When Zn2HgAsI3 [Pm] is calculated with HSE, the volume of the conventional unit cell (Z = 1) is 248.5 Å³ and the volume per atom is 35.50 Å³.
When CdGeK₂S₄ [#82] is calculated with MACE-MPA-0 (machine-learned potential), the cell volume V (Z = 2) is 446.3 Å³ and the volume per atom is 27.89 Å³.
When strontium neodymium gallium oxide (SrNd₂Ga₂O₇) [#136] is calculated with r²SCAN, the volume of the unit cell (48 atoms) is 600.5 Å³.
We ran r²SCAN on YRu3Si2 [P6/mmm] and found that its conventional cell volume is 95.76 Å³, its number of formula units Z is 1 and its volume per atom is 15.96 Å³.
We ran r²SCAN on cadmium aluminum telluride (CdAl₂Te₄) [#121] and found that its conventional cell volume is 459.1 Å³ and its number of formula units Z is 2.
We ran r²SCAN on the Au-Hg-Pb compound AuHgPb [#216] and found that its volume of the unit cell is 312.8 Å³ and its number of formula units Z is 4.
When STe₃Zn₄ [#160] is calculated with r²SCAN, the unit cell volume (hexagonal axes) is 629.7 Å³ and the number of formula units Z is 3.
When As₂Bi₂Se₃Y₂ [#164] is calculated with r2SCAN+D4, the unit cell volume is 247.0 Å³, the number of formula units Z is 1 and the volume per atom is 27.44 Å³.
We ran rev-vdW-DF2 on gallium phosphide (GaP) [#42] and found that its cell volume V is 191.3 Å³, its number of atoms in the cell is 8 and its volume per atom is 23.91 Å³.
When C₂H₅NCl [#12] is calculated with r2SCAN+D4, the cell volume (36 atoms) is 382.0 Å³.
We ran r2SCAN+rVV10 on Cl₆Cs₅Cu₃I₂ [#63] and found that its unit cell volume is 2077 Å³, its number of formula units Z is 4 and its volume per atom is 32.45 Å³.
We ran r²SCAN on BMgNaO₃ [#15] and found that its cell volume (Z = 4) is 237.4 Å³.
We ran r²SCAN on Cu₈GeS₅Te [#31] and found that its conventional cell volume (30 atoms) is 501.3 Å³.
When CN₃Zr₄ [#10] is calculated with AM05, the unit-cell volume (Z = 1) is 96.74 Å³ and the volume per atom is 12.09 Å³.
When tungsten telluride (WTe₂) [#160] is calculated with r2SCAN+rVV10, the cell volume (hexagonal axes) is 233.1 Å³ and the number of atoms in the cell is 9.
We ran GGA-PBEsol on the Sc-Mn-Ni-Cu compound Sc₃MnNi₆Cu₆ [#146] and found that its volume of the unit cell (hexagonal axes, Z = 3) is 614.1 Å³.
We ran MACE-MPA-0+D3(BJ) (machine-learned potential) on hafnium zirconium selenide (Hf₂ZrSe₆) [#162] and found that its conventional cell volume is 217.0 Å³ and its number of atoms in the cell is 9.
We ran PET-OMat-S (machine-learned potential) on strontium tungsten oxide (SrWO₄) [#36] and found that its unit cell volume is 343.1 Å³ and its number of formula units Z is 4.
We ran GGA-PBEsol on the Sr-Ag-Zn compound SrAg₅Zn [#119] and found that its unit cell volume (14 atoms) is 267.9 Å³ and its volume per atom is 19.14 Å³.
When rubidium carbide (RbC) [#189] is calculated with LDA, the volume of the unit cell (12 atoms) is 295.7 Å³.
We ran PET-OMat-S (machine-learned potential) on Co [Fm-3m] and found that its unit cell volume (4 atoms) is 43.47 Å³.
When magnesium yttrium tin oxide (MgY₂SnO₆) [#187] is calculated with SG4, the unit cell volume (10 atoms) is 132.7 Å³.
When CsNaCd8Bi6 [Pmmm] is calculated with GGA-PBE, the unit-cell volume is 537.5 Å³, the number of formula units Z is 1 and the volume per atom is 33.59 Å³.
We ran r²SCAN on the Fe-Ga-In compound FeGa₄In [#140] and found that its unit-cell volume (24 atoms) is 423.6 Å³ and its volume per atom is 17.65 Å³.
We ran GGA-PBEsol on the Y-Rh-Cu-In compound Y₃Rh₂CuIn₃ [#189] and found that its cell volume V is 182.9 Å³ and its number of atoms in the cell is 9.
When Mo3Tc2 [R-3m] is calculated with r2SCAN+rVV10, the unit cell volume (hexagonal axes) is 225.3 Å³, the number of atoms in the cell is 15 and the volume per atom is 15.02 Å³.
We ran HSE on the Zr-Pt-Ni compound Zr₂PtNi [#31] and found that its cell volume V is 142.6 Å³ and its number of atoms in the cell is 8.
We ran PET-OMAD-S (machine-learned potential) on ordered Cs₀.₅Na₀.₅Br [#129] and found that its unit cell volume is 300.2 Å³ and its number of atoms in the cell is 8.
We ran r2SCAN+D3(BJ)-ATM on CN₂TaW₂ [#8] and found that its unit cell volume is 124.7 Å³, its number of atoms in the cell is 12 and its volume per atom is 10.39 Å³.
When the Mg-Pb compound MgPb₃ [#221] is calculated with GGA-PBEsol, the unit cell volume (4 atoms) is 111.8 Å³ and the volume per atom is 27.95 Å³.
When zinc oxide (ZnO) [#216] is calculated with PET-OMAD-S+D3(BJ) (machine-learned potential), the conventional cell volume is 92.68 Å³ and the number of atoms in the cell is 8.
When beta-MgPd3 [Pm-3m] is calculated with EAM (force field), the unit cell volume (4 atoms) is 64.04 Å³.